DFT results

Calculations on Os3IrB4 (space group Fmm2) with PBEsol yield a cell volume V (Z = 4) of 329.3 Å³ and a volume per atom of 10.29 Å³.

With GFN1-xTB (tight binding), we obtain for In5P4As (space group R3m, #160) a cell volume V (hexagonal axes, 30 atoms) of 806.0 Å³ and a volume per atom of 26.87 Å³.

With r2SCAN, we obtain for GaZnTi6 (space group Pmm2, #25) a cell volume V (8 atoms) of 132.2 Å³ and a volume per atom of 16.52 Å³.

Calculations on KO2Cl (space group Cmcm, #63) with LDA yield a cell volume V (Z = 4) of 259.0 Å³ and a volume per atom of 16.19 Å³.

Calculations on K2Ag2MgCl6 (space group R-3m) with r²SCAN+rVV10 yield a cell volume V (hexagonal axes, Z = 3) of 907.8 Å³.

Calculations on VPO5 (space group C2/c, #15) with LDA+U yield a cell volume V (28 atoms) of 298.1 Å³.

Calculations on Pt3Hf5 (space group P-4m2, #115) with HSE06 yield a cell volume V of 149.2 Å³ and a number of formula units Z of 1.

With HSE06, we obtain for BiInO2 (space group R-3m, #166) a cell volume V (hexagonal axes) of 199.4 Å³ and a number of formula units Z of 3.

Calculations on Ni4MgY (space group F-43m, #216) with r2SCAN yield a cell volume V (24 atoms) of 334.8 Å³ and a volume per atom of 13.95 Å³.

Calculations on MoSe3 (space group Im-3, #204) with r2SCAN yield a cell volume V of 702.4 Å³ and a number of atoms in the cell of 32.

Calculations on Ti2Si3C5 (space group P3m1, #156) with SevenNet-0 (machine-learned potential) yield a cell volume V of 114.4 Å³, a number of atoms in the cell of 10 and a volume per atom of 11.44 Å³.

With PBE, we obtain for BaTiO3 (space group Pm-3m) a cell volume V (5 atoms) of 65.42 Å³ and a volume per atom of 13.08 Å³.